Simulation summary

rhombohedral TaSTe (R3m) was studied in PBE+D3(BJ), where its cell volume V (hexagonal axes) equals 197.4 Å³ and its number of atoms in the cell equals 9. Within DFT (LDA), SnZnHg2S4 (P-42m) is found to have a cell volume V (8 atoms) of 196.8 Å³. Within r2SCAN+rVV10, orthorhombic Re2O5(SO4)2 (Pba2) is found to have a cell volume V (Z = 2) of 471.2 Å³. Zr3Ir5B2 (P4/mbm) was studied in DFT-PBE, where its cell volume V equals 296.4 Å³ and its number of atoms in the cell equals 20. Within SCAN, B3 MgO is found to have a cell volume V (8 atoms) of 94.01 Å³. HfMoAs (P-62m) was studied in DFT-PBEsol, where its cell volume V (Z = 3) equals 148.1 Å³. tetragonal TiW2 (I4/mmm) was studied in revPBE, where its cell volume V (6 atoms) equals 97.89 Å³. Within BEEF-vdW, orthorhombic SmCrO3 is found to have a cell volume V (Z = 4) of 233.4 Å³ and a volume per atom of 11.67 Å³. Within DFT-r2SCAN, monoclinic Na2Mg3F8 (C2/m) is found to have a cell volume V (26 atoms) of 322.4 Å³ and a volume per atom of 12.40 Å³. NbMoSSe3 (P3m1) was studied in HSE06+D3(BJ), where its cell volume V equals 114.0 Å³ and its number of formula units Z equals 1. VReFe4 (F-43m) was studied in SevenNet-0 (machine-learned potential), where its cell volume V (24 atoms) equals 269.3 Å³ and its volume per atom equals 11.22 Å³. tetragonal FeSi2 (P42/mnm) was studied in TPSSh, where its cell volume V equals 85.55 Å³ and its number of atoms in the cell equals 6. tetragonal BaV2Se4 (I422) was studied in DFT-r2SCAN, where its cell volume V (Z = 2) equals 414.7 Å³. Within PET-OMat-S (machine-learned potential), trigonal MgCePd2P2 (P-3m1) is found to have a cell volume V (Z = 1) of 106.6 Å³. Within r2SCAN+rVV10, orthorhombic Ra3BiO3Br3 (Pnma) is found to have a cell volume V of 1165 Å³ and a number of atoms in the cell of 40. trigonal RbK5As2 (P3m1) was studied in BEEF-vdW, where its cell volume V equals 328.9 Å³, its number of formula units Z equals 1 and its volume per atom equals 41.11 Å³. Within DFT-r2SCAN, Tb2ThNi2 (C2/m) is found to have a cell volume V (Z = 4) of 454.8 Å³ and a volume per atom of 22.74 Å³. orthorhombic SnSi2Ge3 (C2221) was studied in GFN1-xTB (tight binding), where its cell volume V (24 atoms) equals 585.9 Å³. tetragonal Cd2HfF8 (I-42m) was studied in r2SCAN+rVV10, where its cell volume V equals 289.7 Å³ and its number of atoms in the cell equals 22. hexagonal BaAuCu (P-6m2) was studied in r2SCAN+D3(BJ)-ATM, where its cell volume V equals 78.06 Å³ and its number of atoms in the cell equals 3. Within DFT-PBEsol, orthorhombic SnTiVN4 (Cmc21) is found to have a cell volume V of 282.9 Å³ and a number of formula units Z of 4. CaMg5Pd6 (P2/m) was studied in DFT-r2SCAN, where its cell volume V (Z = 1) equals 199.7 Å³. Within DFT-r2SCAN, orthorhombic RhTaO4 (Imma) is found to have a cell volume V (Z = 4) of 263.0 Å³ and a volume per atom of 10.96 Å³. Within DFT-PBEsol, hexagonal HfWN2 (P-6m2) is found to have a cell volume V of 42.48 Å³ and a number of atoms in the cell of 4. Within DFT-r2SCAN, monoclinic Cs2RbCrO4 (P21) is found to have a cell volume V (16 atoms) of 350.4 Å³ and a volume per atom of 21.90 Å³. hexagonal Mg3S2Te (P63mc) was studied in DFT-HSE06, where its cell volume V (12 atoms) equals 310.9 Å³. Within DFT-PBEsol, TlSiP (R3m) is found to have a cell volume V (hexagonal axes) of 438.3 Å³, a number of atoms in the cell of 18 and a volume per atom of 24.35 Å³. Within WC, Ba2SnO4 (I4/mmm) is found to have a cell volume V of 231.6 Å³, a number of atoms in the cell of 14 and a volume per atom of 16.54 Å³. NaCaPtAl (R3m) was studied in DFT-r2SCAN, where its cell volume V (hexagonal axes, Z = 3) equals 334.1 Å³. Within DFT-PBEsol, rhombohedral Ta2C (R-3m) is found to have a cell volume V (hexagonal axes) of 123.3 Å³ and a number of atoms in the cell of 9. Within r2SCAN+rVV10, RhTiS3 (P3) is found to have a cell volume V (Z = 12) of 1003 Å³. Within MACE-MPA-0 (machine-learned potential), orthorhombic Ti3Co5 (Cmmm) is found to have a cell volume V (Z = 2) of 197.2 Å³ and a volume per atom of 12.32 Å³.